Computed values

We ran r2SCAN on β-Sr2SiO4 and found that its total spin moment is 0.00 μB per formula unit.

We ran r2SCAN on AgPbZrNbO6 in R3 and found that its total spin moment is 0.00 μB per formula unit.

When LuRh3C in Pm-3m is calculated with r2SCAN, the total spin moment is 0.00 μB per formula unit.

We ran r2SCAN on MgFe2Al9 in P6/mmm and found that its total spin moment is 0.00 μB per formula unit.

We ran PBEsol+SOC on WCo5 in Cmmm (remark: another spin order may be lower) and found that its total spin moment is 4.54 μB per formula unit.

We ran PBEsol on FePtCu3 in Cm (remark: another spin order may be lower) and found that its total spin moment is 2.89 μB per formula unit.

When Sc2Ge3Br12 in P-31m is calculated with r²SCAN+rVV10, the total spin moment is 0.00 μB per formula unit.

When Ir4Ge3 in Cmcm is calculated with r2SCAN, the total spin moment is 0.00 μB per formula unit.